Computed values

## orthorhombic IrAsSe in Pca2_1
r²SCAN results
energy spacing of the two uppermost valence bands: 0.00 eV

## K2SnP2 in Ibam
r2SCAN+rVV10 results
energy spacing of the two uppermost valence bands: 0.29 eV

## tetragonal In2Ba3O5Te in P4/mmm
r²SCAN results
energy spacing of the two uppermost valence bands: 0.00 eV

## triclinic C15H8Br2N2 in P-1
r2SCAN+rVV10 results
energy spacing of the two uppermost valence bands: 0.30 eV

## rhombohedral PaScMg2S6 in R3
r²SCAN results
energy spacing of the two uppermost valence bands: 0.06 eV

## triclinic WNa4O2N2 in P-1
r²SCAN results
energy spacing of the two uppermost valence bands: 0.00 eV

## monoclinic PbSrSiS4 in P2_1/m
r2SCAN+rVV10 results
energy spacing of the two uppermost valence bands: 0.03 eV

## triclinic C17H18O in P-1
r2SCAN+rVV10 results
energy spacing of the two uppermost valence bands: 0.02 eV

## trigonal SrBr2·6H2O in P321
r2SCAN+rVV10 results
energy spacing of the two uppermost valence bands: 0.00 eV

## monoclinic ZrGa2Cl6 in P2_1/c
r2SCAN+rVV10 results
energy spacing of the two uppermost valence bands: 0.00 eV

## Na2CaPbO4 in P2/m
r²SCAN results
energy spacing of the two uppermost valence bands: 0.00 eV

## cubic YSrBaSbO6 in F-43m
r²SCAN results
energy spacing of the two uppermost valence bands: 0.00 eV